With r2SCAN + spin-orbit coupling, we obtain for ZrMnAs [P$\bar{6}$2m, #189] a local orbital moment on Zr for spin quantisation along the a axis of -0.002 μB and a m$_L$(Zr) with spins along the c direction of -0.004 μB.
With r2SCAN + spin-orbit coupling, we obtain for CaCo2Zn9 [I41/amd] a m$_L$(Co) with spins along the c direction of 0.086 μB and a local orbital moment on Co for spin quantisation along the a axis of 0.088 μB.
With r2SCAN + spin-orbit coupling, we obtain for Sc$_2$MnCu$_3$ [P6$_3$/mmc, #194] a local orbital moment on Cu for spin quantisation along the a axis of 0.006 μB.
With r2SCAN + spin-orbit coupling, we obtain for Ti$_2$MoMn$_3$ [P4/mmm, #123] a m$_L$(Ti) with spins along the c direction of -0.006 μB, a m$_L$(Mo) with spins along the c direction of -0.004 μB, a local orbital moment on Ti for spin quantisation along the a axis of -0.007 μB and a local orbital moment on Mo for spin quantisation along the a axis of -0.005 μB.
Calculations on TiVZn [P2$_1$/m, #11] with r2SCAN + spin-orbit coupling yield an orbital magnetic moment of titanium with spins along the b axis of -0.007 μB and an orbital magnetic moment of vanadium with spins along the b axis of -0.017 μB.
With r2SCAN + spin-orbit coupling, we obtain for Ca$_2$NiIr [R3m, #160] a local orbital moment on Ni for spin quantisation along the a axis of 0.000 μB.
With r2SCAN + spin-orbit coupling, we obtain for Ni$_2$RhPt [P4/mmm, #123] a m$_L$(Ni) with spins along the c direction of 0.062 μB and a local orbital moment on Pt for spin quantisation along the a axis of 0.103 μB.
Calculations on TiVRhAl [F-43m] with r2SCAN + spin-orbit coupling yield a local orbital moment on Ti for spin quantisation along the a axis of 0.003 μB, a local orbital moment on V for spin quantisation along the a axis of -0.003 μB and a local orbital moment on Rh for spin quantisation along the a axis of -0.002 μB.